compound & symmetry & system & theory & ρ$_{0λ}$ along c [10⁻¹⁶ Ω m²] \\
\hline
AgCuHf & P4/nmm & - & DFT (r2SCAN) & 51.68 \\
Ir$_{2}$PdSi$_{2}$ & P$\bar{3}$m1 & - & DFT (r2SCAN) & 15.66 \\
C$_{3}$VZr$_{2}$ & P$\bar{3}$m1 & in the unit cell of Ta$_{2}$VC$_{3}$ & DFT (r2SCAN) & 9.992 \\